First-principles data

## Mg₂Cd₂Te₃Se [Cm, No. 8], light: lamp, lifetime: 1, gap: HSE06, bands: semilocal
HSE06, with r²SCAN's spin-orbit correction results
calculated energy gap of the cell's light-absorbing material: 1.85 eV

## HgZn₃Te₄ (mercury zinc telluride) [Pmn2₁, No. 31]
HSE06, with r²SCAN's spin-orbit correction results
calculated energy gap of the cell's light-absorbing material: 1.32 eV